Cu4SnP10 (R3m) by HSE06 + spin-orbit coupling -> σaa/τ at zero doping and T = 600 K 0.00017 ×10¹⁸ per Ω m s, σaa/τ at zero doping and T = 900 K 0.014 ×10¹⁸ per Ω m s, intrinsic σ/τ along c at 600 K 0.00019 ×10¹⁸ per Ω m s, intrinsic σ/τ along c at 900 K 0.013 ×10¹⁸ per Ω m s
rhodium diarsenide (RhAs2) (P21/c) by r2SCAN + spin-orbit coupling (remark: The undoped crystal's own electrons and holes change the coefficient by 10 μV/K or more up to 10¹⁹ per cm³ at 600 K and up to 10²⁰ at 900 K, and the second set's often at heavier doping and lower temperature too. Those values hang on the gap, and on giving electrons and holes the same relaxation time. r2SCAN usually makes a gap too narrow. HSE06 gives these bands a gap of 0.68 eV) -> σ/τ at zero doping and T = 300 K 0.00098 ×10¹⁸ per Ω m s, σ/τ at zero doping and T = 600 K 0.20 ×10¹⁸ per Ω m s, σ/τ at zero doping and T = 900 K 1.7 ×10¹⁸ per Ω m s
half-Heusler TmAuSn by r2SCAN + spin-orbit coupling (remark: The undoped crystal's own electrons and holes change the coefficient by 10 μV/K or more up to 10²⁰ per cm³ at 300 K, up to 10²⁰ at 600 K and up to 10²⁰ at 900 K, and the second set's often at heavier doping and lower temperature too. Those values, of which some even have their sign reversed, hang on the overlap, and on giving electrons and holes the same relaxation time. r2SCAN can close a real gap. In the DFT code and without spin-orbit coupling, HSE06 gives these bands a gap of 0.19 eV) -> σ/τ at zero doping and T = 300 K 6.6 ×10¹⁸ per Ω m s, σ/τ at zero doping and T = 600 K 11 ×10¹⁸ per Ω m s, σ/τ at zero doping and T = 900 K 17 ×10¹⁸ per Ω m s
Bi6GeSe10 (R-3m) by HSE06 + spin-orbit coupling -> σaa/τ at zero doping and T = 300 K 0.024 ×10¹⁸ per Ω m s, σaa/τ at zero doping and T = 600 K 0.40 ×10¹⁸ per Ω m s, σaa/τ at zero doping and T = 900 K 1.4 ×10¹⁸ per Ω m s
BiCuW2O8 (P-1) by HSE06 + spin-orbit coupling -> relaxation-time-normalized electrical conductivity of the undoped crystal along its most conductive axis at 900 K 0.00033 ×10¹⁸ per Ω m s, relaxation-time-normalized conductivity at 900 K (undoped, second-highest principal value) 8.7e-05 ×10¹⁸ per Ω m s, intrinsic conductivity per relaxation time σ/τ at 900 K along the least conductive axis 7.6e-05 ×10¹⁸ per Ω m s
RbPt2Se3 (R-3m) by HSE06 + spin-orbit coupling -> σ/τ at zero doping and T = 900 K 0.0011 ×10¹⁸ per Ω m s
Sr2Sn(Se4)(OH)6·6H2O (P-1) by HSE06 + spin-orbit coupling -> relaxation-time-normalized electrical conductivity of the undoped crystal along its most conductive axis at 900 K 0.0046 ×10¹⁸ per Ω m s, relaxation-time-normalized conductivity at 900 K (undoped, second-highest principal value) 0.0012 ×10¹⁸ per Ω m s, intrinsic conductivity per relaxation time σ/τ at 900 K along the least conductive axis 8.8e-06 ×10¹⁸ per Ω m s
Bi4SiSe7 (P-3m1) by HSE06 + spin-orbit coupling -> σaa/τ at zero doping and T = 300 K 0.015 ×10¹⁸ per Ω m s, σaa/τ at zero doping and T = 600 K 0.56 ×10¹⁸ per Ω m s, σaa/τ at zero doping and T = 900 K 2.2 ×10¹⁸ per Ω m s
FeRuP4 (P2/m) by r2SCAN + spin-orbit coupling (remark: The undoped crystal's own electrons and holes change the coefficient by 10 μV/K or more up to 10¹⁹ per cm³ at 600 K and up to 10²⁰ at 900 K, and the second set's often at heavier doping and lower temperature too. Those values hang on the gap, and on giving electrons and holes the same relaxation time. r2SCAN usually makes a gap too narrow. HSE06 gives these bands a gap of 1.11 eV) -> σ/τ at zero doping and T = 300 K 0.00030 ×10¹⁸ per Ω m s, σ/τ at zero doping and T = 600 K 0.11 ×10¹⁸ per Ω m s, σ/τ at zero doping and T = 900 K 0.99 ×10¹⁸ per Ω m s
YAgMgTe3 (P21/m) by r2SCAN + spin-orbit coupling (remark: The undoped crystal's own electrons and holes change the coefficient by 10 μV/K or more up to 10¹⁸ per cm³ at 600 K and up to 10¹⁹ at 900 K, and the second set's often at heavier doping and lower temperature too. Those values, of which some even have their sign reversed, hang on the gap, and on giving electrons and holes the same relaxation time. r2SCAN usually makes a gap too narrow. HSE06 gives these bands a gap of 0.89 eV) -> σ/τ at zero doping and T = 300 K 1.2e-05 ×10¹⁸ per Ω m s, σ/τ at zero doping and T = 600 K 0.012 ×10¹⁸ per Ω m s, σ/τ at zero doping and T = 900 K 0.16 ×10¹⁸ per Ω m s
YRhGe2 (Immm) by r2SCAN + spin-orbit coupling (remark: The undoped crystal's own electrons and holes change the coefficient by 10 μV/K or more up to 10²¹ per cm³ at 300 K, up to 10²¹ at 600 K and up to 10²¹ at 900 K, and the second set's often at heavier doping and lower temperature too. Those values, of which some even have their sign reversed, hang on the overlap, and on giving electrons and holes the same relaxation time) -> σaa/τ at zero doping and T = 300 K 460 ×10¹⁸ per Ω m s, σaa/τ at zero doping and T = 600 K 460 ×10¹⁸ per Ω m s, σaa/τ at zero doping and T = 900 K 460 ×10¹⁸ per Ω m s, intrinsic electrical conductivity in the b direction divided by the relaxation time at 300 K 70 ×10¹⁸ per Ω m s, intrinsic electrical conductivity in the b direction divided by the relaxation time at 600 K 72 ×10¹⁸ per Ω m s, intrinsic electrical conductivity in the b direction divided by the relaxation time at 900 K 77 ×10¹⁸ per Ω m s
Nd2Pt2O7 (Fd-3m) by r2SCAN + spin-orbit coupling (remark: The undoped crystal's own electrons and holes change the coefficient by 10 μV/K or more up to 10¹⁸ per cm³ at 900 K, and the second set's often at heavier doping and lower temperature too. Those values hang on the gap, and on giving electrons and holes the same relaxation time. r2SCAN usually makes a gap too narrow. In the DFT code and without spin-orbit coupling, HSE06 gives these bands a gap of 2.67 eV; The holes are so heavy that they may hop rather than move in bands, which the calculation assumes) -> σ/τ at zero doping and T = 900 K 0.0065 ×10¹⁸ per Ω m s
SrCa8Sb6 (R-3) by HSE06 + spin-orbit coupling -> σ/τ at zero doping and T = 900 K 0.00086 ×10¹⁸ per Ω m s
Ge2TeS (P21/m) by HSE06 + spin-orbit coupling -> relaxation-time-normalized electrical conductivity of the undoped crystal along its most conductive axis at 600 K 0.0049 ×10¹⁸ per Ω m s, relaxation-time-normalized electrical conductivity of the undoped crystal along its most conductive axis at 900 K 0.18 ×10¹⁸ per Ω m s, relaxation-time-normalized conductivity at 600 K (undoped, second-highest principal value) 0.0015 ×10¹⁸ per Ω m s, relaxation-time-normalized conductivity at 900 K (undoped, second-highest principal value) 0.048 ×10¹⁸ per Ω m s, intrinsic conductivity per relaxation time σ/τ at 600 K along the least conductive axis 0.00068 ×10¹⁸ per Ω m s, intrinsic conductivity per relaxation time σ/τ at 900 K along the least conductive axis 0.025 ×10¹⁸ per Ω m s
CuGa3As2Se2 (P-4m2) by r2SCAN + spin-orbit coupling (remark: The undoped crystal's own electrons and holes change the coefficient by 10 μV/K or more up to 10¹⁹ per cm³ at 600 K and up to 10²⁰ at 900 K, and the second set's often at heavier doping and lower temperature too. Those values, of which some even have their sign reversed, hang on the gap, and on giving electrons and holes the same relaxation time. r2SCAN usually makes a gap too narrow. HSE06 gives these bands a gap of 0.91 eV) -> σaa/τ at zero doping and T = 300 K 0.0077 ×10¹⁸ per Ω m s, σaa/τ at zero doping and T = 600 K 0.29 ×10¹⁸ per Ω m s, σaa/τ at zero doping and T = 900 K 1.1 ×10¹⁸ per Ω m s, intrinsic σ/τ along c at 300 K 0.0063 ×10¹⁸ per Ω m s, intrinsic σ/τ along c at 600 K 0.24 ×10¹⁸ per Ω m s, intrinsic σ/τ along c at 900 K 0.94 ×10¹⁸ per Ω m s
BiInS2 (C2/m) by r2SCAN + spin-orbit coupling (remark: The undoped crystal's own electrons and holes change the coefficient by 10 μV/K or more up to 10²⁰ per cm³ at 300 K, up to 10²⁰ at 600 K and up to 10²⁰ at 900 K, and the second set's often at heavier doping and lower temperature too. Those values hang on the overlap, and on giving electrons and holes the same relaxation time. r2SCAN can close a real gap. HSE06 gives these bands no gap) -> relaxation-time-normalized electrical conductivity of the undoped crystal along its most conductive axis at 300 K 62 ×10¹⁸ per Ω m s, relaxation-time-normalized electrical conductivity of the undoped crystal along its most conductive axis at 600 K 66 ×10¹⁸ per Ω m s, relaxation-time-normalized electrical conductivity of the undoped crystal along its most conductive axis at 900 K 74 ×10¹⁸ per Ω m s, relaxation-time-normalized conductivity at 300 K (undoped, second-highest principal value) 26 ×10¹⁸ per Ω m s, relaxation-time-normalized conductivity at 600 K (undoped, second-highest principal value) 27 ×10¹⁸ per Ω m s, relaxation-time-normalized conductivity at 900 K (undoped, second-highest principal value) 28 ×10¹⁸ per Ω m s
YNiBC (P4/nmm) by r2SCAN + spin-orbit coupling (remark: The undoped crystal's own electrons and holes change the coefficient by 10 μV/K or more up to 10²¹ per cm³ at 300 K, up to 10²¹ at 600 K and up to 10²¹ at 900 K, and the second set's often at heavier doping and lower temperature too. Those values, of which some even have their sign reversed, hang on the overlap, and on giving electrons and holes the same relaxation time. r2SCAN can close a real gap. HSE06 gives these bands no gap) -> σ/τ at zero doping and T = 300 K 230 ×10¹⁸ per Ω m s, σ/τ at zero doping and T = 600 K 230 ×10¹⁸ per Ω m s, σ/τ at zero doping and T = 900 K 230 ×10¹⁸ per Ω m s
SmTe2 (P4/nmm) by r2SCAN + spin-orbit coupling (remark: The undoped crystal's own electrons and holes change the coefficient by 10 μV/K or more up to 10²⁰ per cm³ at 300 K, up to 10²¹ at 600 K and up to 10²¹ at 900 K, and the second set's often at heavier doping and lower temperature too. Those values hang on the overlap, and on giving electrons and holes the same relaxation time. r2SCAN can close a real gap) -> σaa/τ at zero doping and T = 300 K 650 ×10¹⁸ per Ω m s, σaa/τ at zero doping and T = 600 K 650 ×10¹⁸ per Ω m s, σaa/τ at zero doping and T = 900 K 650 ×10¹⁸ per Ω m s, intrinsic σ/τ along c at 300 K 4.9 ×10¹⁸ per Ω m s, intrinsic σ/τ along c at 600 K 5.0 ×10¹⁸ per Ω m s, intrinsic σ/τ along c at 900 K 5.2 ×10¹⁸ per Ω m s
Ba2SiN2 (Cmce) by r2SCAN + spin-orbit coupling (remark: The undoped crystal's own electrons and holes change the coefficient by 10 μV/K or more up to 10²⁰ per cm³ at 300 K, up to 10²⁰ at 600 K and up to 10²¹ at 900 K, and the second set's often at heavier doping and lower temperature too. Those values, of which some even have their sign reversed, hang on the overlap, and on giving electrons and holes the same relaxation time. r2SCAN can close a real gap) -> σaa/τ at zero doping and T = 300 K 25 ×10¹⁸ per Ω m s, σaa/τ at zero doping and T = 600 K 49 ×10¹⁸ per Ω m s, σaa/τ at zero doping and T = 900 K 67 ×10¹⁸ per Ω m s, intrinsic electrical conductivity in the b direction divided by the relaxation time at 300 K 2.0 ×10¹⁸ per Ω m s, intrinsic electrical conductivity in the b direction divided by the relaxation time at 600 K 2.6 ×10¹⁸ per Ω m s, intrinsic electrical conductivity in the b direction divided by the relaxation time at 900 K 3.1 ×10¹⁸ per Ω m s
HgCd2Te2Se (Cmc21) by r2SCAN + spin-orbit coupling (remark: The undoped crystal's own electrons and holes change the coefficient by 10 μV/K or more up to 10¹⁸ per cm³ at 600 K and up to 10¹⁹ at 900 K, and the second set's often at heavier doping and lower temperature too. Those values, of which some even have their sign reversed, hang on the gap, and on giving electrons and holes the same relaxation time. r2SCAN usually makes a gap too narrow. HSE06 gives these bands a gap of 0.78 eV) -> intrinsic σ/τ along c at 300 K 0.00026 ×10¹⁸ per Ω m s, intrinsic σ/τ along c at 600 K 0.051 ×10¹⁸ per Ω m s, intrinsic σ/τ along c at 900 K 0.35 ×10¹⁸ per Ω m s
Ba3MgGe2 (Ibam) by HSE06 + spin-orbit coupling -> σaa/τ at zero doping and T = 300 K 0.00026 ×10¹⁸ per Ω m s, σaa/τ at zero doping and T = 600 K 0.080 ×10¹⁸ per Ω m s, σaa/τ at zero doping and T = 900 K 0.66 ×10¹⁸ per Ω m s, intrinsic electrical conductivity in the b direction divided by the relaxation time at 300 K 7.1e-05 ×10¹⁸ per Ω m s, intrinsic electrical conductivity in the b direction divided by the relaxation time at 600 K 0.024 ×10¹⁸ per Ω m s, intrinsic electrical conductivity in the b direction divided by the relaxation time at 900 K 0.23 ×10¹⁸ per Ω m s
TlDyTe2 (R-3m) by r2SCAN + spin-orbit coupling (remark: The undoped crystal's own electrons and holes change the coefficient by 10 μV/K or more up to 10¹⁸ per cm³ at 900 K, and the second set's often at heavier doping and lower temperature too. Those values hang on the gap, and on giving electrons and holes the same relaxation time. r2SCAN usually makes a gap too narrow. In the DFT code and without spin-orbit coupling, HSE06 gives these bands a gap of 0.95 eV) -> σ/τ at zero doping and T = 600 K 0.015 ×10¹⁸ per Ω m s, σ/τ at zero doping and T = 900 K 0.20 ×10¹⁸ per Ω m s
HgZnSe2 (Pmn21) by r2SCAN + spin-orbit coupling (remark: The undoped crystal's own electrons and holes change the coefficient by 10 μV/K or more up to 10¹⁹ per cm³ at 600 K and up to 10¹⁹ at 900 K, and the second set's often at heavier doping and lower temperature too. Those values, of which some even have their sign reversed, hang on the gap, and on giving electrons and holes the same relaxation time. r2SCAN usually makes a gap too narrow) -> σaa/τ at zero doping and T = 600 K 0.17 ×10¹⁸ per Ω m s, σaa/τ at zero doping and T = 900 K 0.77 ×10¹⁸ per Ω m s, intrinsic electrical conductivity in the b direction divided by the relaxation time at 900 K 0.65 ×10¹⁸ per Ω m s
Ba5Bi2OSe (P4/mmm) by HSE06 + spin-orbit coupling -> σaa/τ at zero doping and T = 300 K 0.00028 ×10¹⁸ per Ω m s, σaa/τ at zero doping and T = 600 K 0.054 ×10¹⁸ per Ω m s, σaa/τ at zero doping and T = 900 K 0.39 ×10¹⁸ per Ω m s, intrinsic σ/τ along c at 300 K 2.9e-05 ×10¹⁸ per Ω m s, intrinsic σ/τ along c at 600 K 0.0052 ×10¹⁸ per Ω m s, intrinsic σ/τ along c at 900 K 0.037 ×10¹⁸ per Ω m s